First-principles data

When Ba8AgBi5 in I-4 is calculated with r²SCAN+rVV10, the CBM effective mass is 1.50 m_0.
We ran PBEsol on Ba2Sc2Cu2TeSe5 in Amm2 and found that its CBM effective mass is 0.71 m_0.